DFT results

RuLaLiCsO6 (space group F-43m, no. 216); r2SCAN; energy of formation: -1.76 eV/atom
Al7Ga3 (space group C2/m, no. 12); r2SCAN; permittivity at 633 nm (ε1): -61; permittivity at 633 nm (ε2): 28
silica(101) [P43212] covered by cubic silicon(100); r²SCAN+rVV10; shortest distance across: 1.66 Å
KTaO3 (space group Cmmm); PBEsol; density: 6.691 g/cm³; mean distance to the nearest neighbour: 2.129 Å; lattice constant a: 5.816 Å; lattice constant b: 11.61 Å; lattice constant c: 3.941 Å; shortest distance from Ta to another atom: 1.973 Å; vs experiment: KTaO3 (perovskite, Pm-3m): density = 6.97 g/cm³
AgLa2P2O (space group C2/m, no. 12), V_Ag defect, at the chemical potential limit most favorable to the defect; r²SCAN with HSE06 band edges; formation energy with Fermi level at valence band top (charge 0): 0.74 eV; formation energy with Fermi level at valence band top (charge -1): 0.76 eV
MnGeS4 (space group C2/m, no. 12); r²SCAN+rVV10 and PBEsol+U; strongest infrared line: 266 cm-1; strongest infrared line's intensity: 1060 km/mol; total infrared intensity: 2949 km/mol; highest polar longitudinal frequency: 390 cm-1
Al4AgLi3O8 (space group R-3m, no. 166); SevenNet-0 (machine-learned potential); volume: 10.4 Å³/atom
IrMgSr2O6 (space group I4/m, no. 87); r2SCAN; distance to the next valence band of its spin: 0.29 eV